cubic perovskite rubidium magnesium fluoride (Pm-3m, cubic), T = 600 K by r²SCAN -> wavenumber below which vibrational modes carry 50% of the heat current 96 cm^-1, wavenumber below which vibrational modes carry 90% of the heat current 295 cm^-1
MgSc2MoO6 (R3) by r²SCAN -> maximum spin magnetic moment on a single atom 1.226 Bohr magnetons
Tl3Cd2Cl7 (Pbam, orthorhombic) by r2SCAN+rVV10 -> Bader partial charge averaged over Tl sites 0.75 e, Bader partial charge averaged over Cd sites 1.19 e, Bader partial charge averaged over Cl sites -0.66 e
ordered SrSe0.25S0.75 (C2/m, monoclinic), F_S defect, Wyckoff 4i, at 0.25 0 0.75 in direct coordinates by r2SCAN+rVV10 with HSE06 band edges -> charge-state transition level (0/+) referenced to the VBM 3.14 eV, charge-state transition level (0/+) under the CBM 0.14 eV
MoN2 (P-6m2) by r²SCAN -> single-crystal elastic constant C11 551 GPa, single-crystal elastic constant C12 188 GPa, single-crystal elastic constant C13 190 GPa, single-crystal elastic constant C33 1008 GPa, single-crystal elastic constant C44 213 GPa
Ag2InGaTe2Se2 (C2, monoclinic), free holes by HSE06 with spin–orbit coupling -> Seebeck coefficient at 900 K and a carrier concentration of 1e+18 cm⁻³ 635 μV K⁻¹, Seebeck coefficient at 900 K and a carrier concentration of 1e+19 cm⁻³ 452 μV K⁻¹, Seebeck coefficient at 900 K and a carrier concentration of 1e+20 cm⁻³ 262 μV K⁻¹, Seebeck coefficient at 900 K and a carrier concentration of 1e+21 cm⁻³ 109 μV K⁻¹
CuHg2AlSe4 (I-4, tetragonal), electron transport by HSE06 with spin–orbit coupling -> Seebeck coefficient at 600 K and a carrier concentration of 1e+18 cm⁻³ -283 μV K⁻¹, Seebeck coefficient at 600 K and a carrier concentration of 1e+19 cm⁻³ -119 μV K⁻¹
Ir2AgCu3Al2 (R3m, rhombohedral), +1% isotropic strain within the (0001) plane by optB88-vdW -> density of states within about 0.2 eV of the Fermi energy 0.428 states/eV per atom
CsCoO2 (Cmce, orthorhombic) by r2SCAN+U shifted to the HSE06 gap -> long-wavelength index of refraction 1.96, ε∞ 3.85, real refractive index (589 nm) 2.07, Δn (long-wavelength limit) 0.204, Δn(589 nm) 0.296, Abbe number 9.2
Bi2MgInO6 (R3, rhombohedral) by r²SCAN -> mean atomic volume 13.5 Å^3/atom
Sr8Pd2Ga (Cm, monoclinic) by r²SCAN -> electron occupation of the 4d subshell per palladium atom 9.7, normalized first moment of the occupied Pd 4d projected density of states about EF -2.67 eV, electron occupation of the 4s subshell per gallium atom 1.8, normalized first moment of the occupied Ga 4s projected density of states about EF -5.68 eV, electron occupation of the 4p subshell per gallium atom 3.4, normalized first moment of the occupied Ga 4p projected density of states about EF -0.96 eV
C3H16Cd2N2O14S3 (P-1, triclinic) by r2SCAN+rVV10 -> hole mass along an axis tilted 4° from [110] 4.8 m₀, hole mass along an axis tilted 12° from [1−10] 39 m₀